Measurements on CdO (Fm-3m) at ambient pressure find a linear thermal expansion coefficient of 13.2 10⁻⁶/K (293 K). Measurements on CdO (fcc, Fm-3m) at ambient pressure find a standard entropy of 54.8 J/(mol K) (298 K). Measurements on CdO (rock-salt, Fm-3m) at ambient pressure find a heat capacity of 43.4 J/(mol K). PET-OMAD-S (machine-learned potential) predicts that rock-salt cadmium monoxide (CdO) (external pressure of 8 GPa) has a linear CTE α_avg (300 K) of 9.091 10⁻⁶/K, a Grüneisen parameter at 300 K of 1.662, a constant-pressure heat capacity at 300 K of 44.40 J/(mol K) and an entropy at 298.15 K of 54.00 J/(mol K).